We ran hybrid DFT (HSE06) on the O–Mg complex (O_{N}–Mg_{Si}) in beta-silicon nitride (P63/m) (remark: the host may rearrange around Mg_Si–O_N(-3); shallow levels aren't counted) and found that its lowest stable charge state q_min is -3 e.

When Al on Si's site next to a vacancy of N in Si2N2O (Cmc21) is calculated with hybrid DFT (HSE06) (remark: Al_Si–v_N can rearrange into a lower defect; shallow levels aren't counted), the lowest stable charge state q_min is -2 e.

We ran hybrid DFT (HSE06) on the S–N complex (S_{P}–N_{P}) in zincblende gallium(III) phosphide (F-43m) (remark: the host may rearrange around N_P–S_P(-1); shallow levels aren't counted) and found that its lowest stable charge state q_min is -1 e.

We ran hybrid DFT (HSE06) on the Sb–N complex (Sb_{Sn}–N_{O}) in rutile stannic oxide (P42/mnm) (remark: shallow levels aren't counted) and found that its lowest stable charge state q_min is 0 e.

We ran hybrid DFT (HSE06) on the H–vacancy complex (H_{i}–V_{O}) in α-quartz silicon dioxide (P3221) (remark: shallow levels aren't counted) and found that its lowest stable charge state q_min is -1 e.

We ran hybrid DFT (HSE06) on Ge on Y's site next to Ge on Y's site in cubic Y2O3 (Ia-3) (remark: some electrons of Ge_Y–Ge_Y(-4) may be the host's own; the host may rearrange around Ge_Y–Ge_Y(-4); shallow levels aren't counted) and found that its lowest stable charge state q_min is -4 e.

We ran hybrid DFT (HSE06) on Mg on Zr's site next to interstitial F in monoclinic ZrO2 (P21/c) (remark: Mg_Zr–F_i can rearrange into a lower defect; shallow levels aren't counted) and found that its lowest stable charge state q_min is -3 e.

When the Sn–Si complex (Sn_{Zn}–Si_{Zn}) in wurtzite zinc(II) oxide is calculated with hybrid DFT (HSE06) (remark: shallow levels aren't counted), the lowest stable charge state q_min is 2 e.

When the vacancy–La complex (V_{Al}–La_{Al}) in α-aluminum oxide (R-3c) is calculated with hybrid DFT (HSE06) (remark: La_Al–v_Al(-3) may not be converged; La_Al–v_Al can rearrange into a lower defect; shallow levels aren't counted), the lowest stable charge state q_min is -3 e.

We ran hybrid DFT (HSE06) on the Si–O complex (Si_{As}–O_{As}) in cubic gallium(III) arsenide (remark: the host may rearrange around O_As–Si_As(-2); shallow levels aren't counted) and found that its lowest stable charge state q_min is -2 e.